Calculated properties

1. NaCa₄AgSn₂ [R3̄m]: r2SCAN energy above the ground-state hull 4 meV/atom, cohesive energy Ec 2.94 eV/atom, Fermi-level density of states 0.13 per eV per atom, bare Sommerfeld coefficient 2.48 mJ/(mol K²), mass per unit volume 3.91 g cm⁻³, energy of formation including the spin-orbit interaction -0.587 eV/atom
2. Y₅Al₃C₄ [P4/mbm]: r2SCAN energy above the ground-state hull 10 meV/atom, cohesive energy Ec 5.67 eV/atom, Fermi-level density of states 0.35 per eV per atom, bare Sommerfeld coefficient 10.1 mJ/(mol K²), mass per unit volume 4.56 g cm⁻³
3. Ga [Cmcm]: r2SCAN CV at 50 K 13.4 J/(mol K), CV at 100 K 20.4 J/(mol K), CV at 200 K 23.6 J/(mol K), CV at 298 K 24.3 J/(mol K), CV at 600 K 24.8 J/(mol K), CV at 1000 K 24.9 J/(mol K) [experimental value: Ga (Cmce): heat capacity = 26.6 J/(mol K) (298 K)]
4. Hf₂VS₄Te₂ [Cm]: PBEsol+DMFT Sommerfeld parameter γ 40.509 mJ/(mol K²)
5. Tb₅Br₈ [C2/m]: r2SCAN+rVV10 energy above the ground-state hull 61 meV/atom, Fermi-level density of states 0.32 per eV per atom, bare Sommerfeld coefficient 9.8 mJ/(mol K²), mass per unit volume 6.04 g cm⁻³, total magnetic moment μ_tot excluding 4f electrons 0.50 μB per formula unit
6. Zr₅Pt [Cm]: r2SCAN energy above the ground-state hull 82 meV/atom, cohesive energy Ec 6.03 eV/atom, Fermi-level density of states 1.19 per eV per atom, bare Sommerfeld coefficient 16.80 mJ/(mol K²), mass per unit volume 8.18 g cm⁻³, energy of formation including the spin-orbit interaction -0.335 eV/atom
7. AgRhGeS₄ [Imma]: r2SCAN CV at 50 K 32.9 J/(mol K), CV at 100 K 81.2 J/(mol K), CV at 200 K 135.8 J/(mol K), CV at 298 K 155.4 J/(mol K), CV at 600 K 169.4 J/(mol K), CV at 1000 K 172.9 J/(mol K)
8. rock salt titanium nitride (TiN) [Fm3̄m]: r2SCAN vibrational contribution to the entropy at 50 K 0.4 J/(mol K), vibrational contribution to the entropy at 100 K 4.4 J/(mol K), vibrational contribution to the entropy at 200 K 17.4 J/(mol K), vibrational contribution to the entropy at 298 K 30.4 J/(mol K), vibrational contribution to the entropy at 600 K 59.8 J/(mol K), vibrational contribution to the entropy at 1000 K 83.8 J/(mol K) [experimental value: standard entropy = 7.24 cal/(mol K) (S(298.15 K) - S(0 K))]
9. Ca₂Pd₃Al₉ [Cmcm]: r2SCAN energy above the ground-state hull 0.0 meV/atom, cohesive energy Ec 4.14 eV/atom, Fermi-level density of states 0.17 per eV per atom, bare Sommerfeld coefficient 5.6 mJ/(mol K²), mass per unit volume 4.45 g cm⁻³
10. Nb₁₄MoZn [P4/mmm]: r2SCAN energy above the ground-state hull 35 meV/atom, cohesive energy Ec 6.08 eV/atom, Fermi-level density of states 1.07 per eV per atom, bare Sommerfeld coefficient 40.3 mJ/(mol K²), mass per unit volume 8.59 g cm⁻³
11. Pd₂PtPb [P4/mmm]: r2SCAN energy above the ground-state hull 0.0 meV/atom, cohesive energy Ec 4.44 eV/atom, Fermi-level density of states 0.19 per eV per atom, bare Sommerfeld coefficient 1.76 mJ/(mol K²), mass per unit volume 15.06 g cm⁻³, energy of formation including the spin-orbit interaction -0.223 eV/atom
12. ordered Hf₂CoAs₀.₇₅P₀.₂₅ [Cm]: PBEsol+DMFT Sommerfeld parameter γ 7.364 mJ/(mol K²)
13. anatase-type zirconia (ZrO2): r2SCAN, quasi-harmonic to first order, at constant pressure, with the electrons' part, if any r2SCAN isobaric heat capacity at 300 K 57.6 J/(mol K) [experimental value: ZrO2 (monoclinic, P21/c): heat capacity = 56.13 J/(mol K) (300 K)]
14. Sr₂Pd₃Sb₂ [P2₁/c]: r2SCAN+rVV10 energy above the ground-state hull 98 meV/atom, cohesive energy Ec 4.07 eV/atom, Fermi-level density of states 0.16 per eV per atom, bare Sommerfeld coefficient 2.59 mJ/(mol K²), mass per unit volume 6.97 g cm⁻³, energy of formation including the spin-orbit interaction -0.810 eV/atom
15. WC-type ruthenium carbide (RuC): PBEsol+DMFT Sommerfeld parameter γ 4.018 mJ/(mol K²)
16. ZnVO3F [P21/m]: r2SCAN CV at 50 K 18.6 J/(mol K), CV at 100 K 50.4 J/(mol K), CV at 200 K 93.0 J/(mol K), CV at 298 K 114.6 J/(mol K), CV at 600 K 138.0 J/(mol K), CV at 1000 K 145.2 J/(mol K)
17. In₂WN₂ [P6₃/mmc]: PET-MAD, harmonic, on a structure that the potential relaxed and DFT didn't edge ratio ν_high/ν_low of the lowest-lying vibrational band gap predicted by an ML potential (1 for a gapless spectrum) 1.71, zero-point energy from a machine-learned potential 54.9 meV/atom, vibrational entropy at 298 K from a machine-learning potential 132.0 J/(mol K)
18. TaPd₅Cu₂ [I4/mmm]: r2SCAN vibrational contribution to the entropy at 50 K 26.4 J/(mol K), vibrational contribution to the entropy at 100 K 96.0 J/(mol K), vibrational contribution to the entropy at 200 K 208.8 J/(mol K), vibrational contribution to the entropy at 298 K 283.2 J/(mol K), vibrational contribution to the entropy at 600 K 419.2 J/(mol K), vibrational contribution to the entropy at 1000 K 520.8 J/(mol K)
19. lautite (CuAsS) [Pnma]: r2SCAN CV at 50 K 20.7 J/(mol K), CV at 100 K 42.9 J/(mol K), CV at 200 K 62.7 J/(mol K), CV at 298 K 68.7 J/(mol K), CV at 600 K 73.2 J/(mol K), CV at 1000 K 74.1 J/(mol K)
20. KGdP₂O₇·2H₂O [P2₁/c]: r2SCAN CV at 50 K 58 J/(mol K), CV at 100 K 122 J/(mol K), CV at 200 K 206 J/(mol K), CV at 298 K 257 J/(mol K), CV at 600 K 335 J/(mol K), CV at 1000 K 371 J/(mol K)
21. Ti3Mn2Al [P4/mmm]: r2SCAN energy above the ground-state hull 38 meV/atom, cohesive energy Ec 4.27 eV/atom, Fermi-level density of states 0.43 per eV per atom, bare Sommerfeld coefficient 6.06 mJ/(mol K²), mass per unit volume 5.51 g cm⁻³
22. TbTi4N6 [Cmcm]: PBEsol+DMFT at 600 K with a fixed double counting (remark: 4f levels left out) smaller of the magnetic-ion shares of the valence and conduction band edge states in DMFT, taken as 0 when no gap exists or a wide band sets it 0.00 %, electronic heat capacity coefficient by DMFT 4.6 mJ/(mol K²)
23. SnGeS₃ [P2₁/m]: r2SCAN+rVV10, harmonic, at constant volume lattice specific heat at 298 K in the harmonic approximation (r2SCAN) 113.0 J/(mol K)
24. SrAuAl₃ [I4mm]: r2SCAN energy above the ground-state hull 0.0 meV/atom, cohesive energy Ec 3.74 eV/atom, Fermi-level density of states 0.35 per eV per atom, bare Sommerfeld coefficient 4.15 mJ/(mol K²), mass per unit volume 5.67 g cm⁻³, energy of formation including the spin-orbit interaction -0.557 eV/atom
25. NiRh₂ [P4/nmm]: r2SCAN energy above the ground-state hull 34 meV/atom, cohesive energy Ec 5.14 eV/atom, Fermi-level density of states 1.16 per eV per atom, bare Sommerfeld coefficient 8.22 mJ/(mol K²), mass per unit volume 11.44 g cm⁻³
26. Sr₄PbO₅ [I4]: r2SCAN vibrational contribution to the entropy at 50 K 32 J/(mol K), vibrational contribution to the entropy at 100 K 96 J/(mol K), vibrational contribution to the entropy at 200 K 214 J/(mol K), vibrational contribution to the entropy at 298 K 300 J/(mol K), vibrational contribution to the entropy at 600 K 465 J/(mol K), vibrational contribution to the entropy at 1000 K 590 J/(mol K)
27. MgLaNi₂Bi₂ [P3̄m1]: PBEsol+DMFT Sommerfeld parameter γ 9.450 mJ/(mol K²)
28. ScRu3Ga2 [Cmmm]: r2SCAN energy above the ground-state hull 7 meV/atom, cohesive energy Ec 5.25 eV/atom, Fermi-level density of states 0.70 per eV per atom, bare Sommerfeld coefficient 9.90 mJ/(mol K²), mass per unit volume 9.35 g cm⁻³
29. La₂Fe₁₇C₂ [C2/m]: r2SCAN energy above the ground-state hull 97 meV/atom, cohesive energy Ec 4.83 eV/atom, Fermi-level density of states 0.53 per eV per atom, bare Sommerfeld coefficient 26.2 mJ/(mol K²), mass per unit volume 7.37 g cm⁻³
30. Sc₃FeSn [Pm3̄m]: PBEsol+DMFT Sommerfeld parameter γ 7.695 mJ/(mol K²)
31. Sc₃Ge₄ [Cmcm]: r2SCAN energy above the ground-state hull 26 meV/atom, cohesive energy Ec 4.68 eV/atom, Fermi-level density of states 0.30 per eV per atom, bare Sommerfeld coefficient 4.90 mJ/(mol K²), mass per unit volume 5.32 g cm⁻³
32. CoNi₂(001) [Immm], thickness t = 3.7 Å: PBEsol+DMFT Sommerfeld parameter γ 122.52 mJ/(mol K²)